Compound; Symmetry; Theory; Result
Sr2ScNbO6; C2/m; r2SCAN; mean atomic volume 13 Å3/atom
SiTe2; P21/c; r2SCAN+rVV10 shifted to the HSE06 gap; "calculated blueshift of the absorption onset from the bandgap 0.53 eV; threshold energy for direct absorption of 10 per micrometer 2.50 eV; direct absorption coefficient at 589 nm 4.9 per μm; limiting efficiency of a 0.5-micrometre-thick solar cell based on the direct absorption spectrum 16.9 %"